Within r2SCAN, CoLa₄Zn in F4̄3m, cubic is found to have a PDOS(EF) of lanthanum 5d orbitals per eV per atom of La of 0.85, a PDOS(EF) of lanthanum 4f orbitals per eV per atom of La of 0.086, a PDOS(EF) of cobalt 3d orbitals per eV per atom of Co of 0.57 and a PDOS(EF) of zinc 3d orbitals per eV per atom of Zn of 0.008.
Within r2SCAN, SrCuCmS₃ in Cmcm, orthorhombic is found to have a centre of gravity of the occupied S 3p states with respect to the top of the valence band of -2.79 eV.
Within r2SCAN+rVV10 with HSE06 band edges, Cd on Mg's site in Mg3CdTe4 in P-4m2 (site 2f at 0.5 0.5 0.25, in the growth that favours it most) is found to have a defect formation energy at mid-gap of 0.02 eV.
Within HSE06+SOC, hole carriers in BiO₆Y₃ in R3̄, rhombohedral is found to have a S at carrier concentration 1e+18 cm⁻³ and T = 900 K of 744 μV/K, a S at carrier concentration 1e+19 cm⁻³ and T = 900 K of 545 μV/K, a S at carrier concentration 1e+20 cm⁻³ and T = 900 K of 346 μV/K and a S at carrier concentration 1e+21 cm⁻³ and T = 900 K of 138 μV/K.
La6SbSe5 in C2/m was studied in r2SCAN+rVV10, where its unscreened Drude plasma energy equals 4.08 eV, its minimum Drude plasma frequency over polarization directions equals 3.90 eV, its lowest plasmon energy equals 11.33 eV, its solar absorptance of an opaque sample equals 51 %, its visible light transmittance of a 10 nm film equals 69 % and its hyperbolic bandwidth equals 0.00 eV.
Within r2SCAN+rVV10, AgCu₂FrSe₂ in C2/m, monoclinic is found to have a hole effective mass along b of 0.33 m_0, a hole effective mass along [101] of 1.4 m_0 and a mh* at 20° from [101̄] of 2.1 m_0.
EuInPt₄ in F4̄3m, cubic was studied in r2SCAN, where its unscreened Drude plasma energy equals 3.51 eV, its lowest plasmon energy equals 12.57 eV, its solar absorptance of an opaque sample equals 41 %, its visible light transmittance of a 10 nm film equals 17 % and its mean interband ε″ (800–2500 nm) equals 42.
In2F3 in C2/m was studied in r2SCAN, where its mean onsite force constant of the indium atoms equals 123 N/m and its mean onsite force constant of the fluorine atoms equals 72 N/m.
Fe₂Pt₃Rh₄ in C2/m, monoclinic was studied in PBEsol (remark: not the ground state), where its volumetric mass density equals 14.97 g/cm3, its mean nearest-neighbour (NN) spacing equals 2.640 Å, its unit-cell edge length a equals 8.440 Å, its cell parameter along the b axis equals 3.818 Å, its cell parameter along the c axis equals 8.034 Å and its angle between the a and c axes of the conventional cell equals 108.2 deg.
Within r2SCAN, Cu3Si in I4/mmm is found to have a ρλ along the worst axis of 8.28 ×10⁻¹⁶ Ω m².
Cr₄MoZr in F4̄3m, cubic was studied in r2SCAN, where its Vzz at the Zr nucleus equals 0.83 ×10²¹ V/m², its Zr quadrupolar asymmetry parameter ηQ equals 0.57, its Zr quadrupolar coupling constant CQ (absolute value) equals 3.51 MHz, its highest zero-field quadrupole resonance frequency of the Zr nuclei equals 0.997 MHz, its Vzz at the Mo nucleus equals -1.09 ×10²¹ V/m² and its Mo quadrupolar asymmetry parameter ηQ equals 0.01.
Within r2SCAN+rVV10, O₆Ti₂Zr in P1, triclinic is found to have a magnetic moment of 0.00 μ_B/atom.
the SnO2-terminated BaSnO₃(001)–Cu₃Au(111) interface was studied in r2SCAN+rVV10 with HSE06 band edges, where its barrier height ΦBn equals 0.221 eV.
Within r2SCAN with the gap of HSE06, with independent particles, K₂NaO₃Tl in P2₁/c, monoclinic is found to have an extinction coefficient κ of the film at a wavelength of 365 nm of 0.39 and a film refractive index at 365 nm of 2.12.
Within r2SCAN+U, goethite (FeHO₂) is found to have an electron effective mass for density of states calculations of 8.5 m_0, a NC (300 K) of 6.2e+20 cm^-3, a separation between the lowest conduction band and the next one of the same spin of 0.00 eV, an effective hole mass of 1.5 m_0, a valence-band density-of-states effective mass of 1.9 m_0 and a valence-band effective DOS at 300 K of 6.7e+19 cm^-3.
Within r2SCAN+SOC, Pt₄Ti₃ in I4/mmm, tetragonal is found to have a density of states N(E) averaged over approximately EF ± 0.2 eV of 0.710 states/eV per atom.
Within r2SCAN, InPd₅ in P6̄2m, hexagonal is found to have an average Bader volume of Pd of 15.9 Å3 and an average Bader volume of In of 14.4 Å3.
Within r2SCAN+rVV10, HgNb₈P₄Se₈ in P6̄m2, hexagonal is found to have a volumetric mass density of 6.49 g/cm3, a cohesive energy of 5.26 eV per atom and a DOS at EF of 0.326 per eV per atom.
Within r2SCAN, AuLa₂Rh₃Sb₄ in P4̄m2, tetragonal is found to have a Vzz at the La nucleus of -1.63 ×10²¹ V/m², a La quadrupolar asymmetry parameter ηQ of 0.26, a La quadrupolar coupling constant CQ (absolute value) of 8.13 MHz and a highest zero-field quadrupole resonance frequency of the La nuclei of 1.73 MHz.
As₂SiZn in R3m, rhombohedral (at 1.5 GPa) was studied in PBEsol, where its V/N equals 21.1 Å^3/atom.
A (201̄) slab of B₄Ni₅Pr₂ in C2/m, monoclinic (B termination above Pr) was studied in r2SCAN, where its outward relaxation of surface B atoms relative to the slab center equals -0.13 Å.
Cmcm FeAl6(111) on P41212 SiO2(001) was studied in r2SCAN+rVV10, where its shortest nearest-neighbor distance across the interface equals 1.76 Å and its interfacial dipole energy equals -2.70 eV.
Within r2SCAN with HSE06 band edges, an yttrium-on-barium substitution in Ba₄F₁₇La₃ in P1, triclinic (at (0.43, 0.84, 0.7) on Wyckoff site 1a, growth optimized to form this defect) is found to have an E_f(q = +1, EF = E_VBM) of -5.99 eV and an E_f(q = -1, EF = E_VBM) of 8.37 eV.
Within HSE06, a (001) slab of BaMn₂P₂ in I4/mmm, tetragonal (a half layer of Ba termination above P, from the bulk band edges) (remark: The ionisation energy lies outside the usual range, so it may be wrong) is found to have a VBM depth below vacuum of 1.44 eV.